First-principles data

We ran r²SCAN+rVV10 on amorphous Si80Ge12P8 oxide (remark: a learned potential made the glass; the cells have voids; this method failed its lab check; its conductivities tend to be low) and found that its thermal conductivity at 300 K from Allen-Feldman theory is 0.795 W/m·K and its α(300 K) is 0.484 mm²/s.